[r2SCAN+rVV10] FePtNi₁₀ [C2/m, No. 12] (remark: another spin order may be lower): magnetic moment = 10.84 μB/formula unit
[hybrid DFT (HSE06)] Cu4ZnSi2S7 [Cc]: magnetic moment = 0.00 μB/formula unit